Computed values

crystal & space group & case & method & remark & result \\
\hline
double perovskite Sr₂ScSbO₆ & P2₁/c, no. 14 & - & r2SCAN & - & percentage lattice strain Δa/a at 1% volume dilatation 0.31; relative change in lattice constant b (%) for a volume expansion of 1% 0.35; relative change in cell parameter c (%) for a relative volume change of 1% 0.33 \\
Ta₀.₉₁Ti₀.₀₉Ox glass & - & - & r2SCAN & a learned potential made the glass & dielectric constant κ (static) 20.394 \\
barium vanadium oxide (Ba₂V₂O₅) & P4/mmm, no. 123 & - & r2SCAN & - & elastic shear modulus 65 GPa; E 167 GPa \\
nickel sulfide (Ni₃S) & Cmcm, no. 63 & - & PBEsol & - & bulk elastic modulus 165 GPa \\
monoclinic strontium metaniobate & - & p-type carriers & r2SCAN+SOC & The holes are so heavy that they may hop rather than move in bands, which the calculation assumes & Seebeck coefficient (1e+18 cm⁻³ doping, 600 K) 825 μV/K; Seebeck coefficient (1e+19 cm⁻³ doping, 600 K) 627 μV/K; Seebeck coefficient (1e+20 cm⁻³ doping, 600 K) 428 μV/K; Seebeck coefficient (1e+21 cm⁻³ doping, 600 K) 229 μV/K \\
sodium mercury telluride (Na₁₆Hg₃Te₈) & P4/mmm, no. 123 & - & r2SCAN+rVV10 & - & enthalpy of formation -0.96 eV per atom \\
orthorhombic LaInO3 & Pnma & -2.25% uniaxial strain along [100], other dimensions held & PET-MAD-S 1.6 (machine-learned potential) & - & E_strain 5.288 meV/atom; uniaxial stress σ (positive in tension) -5.396 GPa \\
intermetallic YNi₃Ga₂ & P6/mmm, no. 191 & - & r2SCAN & - & interband part of Im ε(ω) at a photon energy of 0.5 eV 81; interband part of Im ε(ω) at a photon energy of 0.75 eV 52; interband part of Im ε(ω) at a photon energy of 1 eV 33; interband part of Im ε(ω) at a photon energy of 1.25 eV 25; interband part of Im ε(ω) at a photon energy of 1.5 eV 24; interband part of Im ε(ω) at a photon energy of 2 eV 19 \\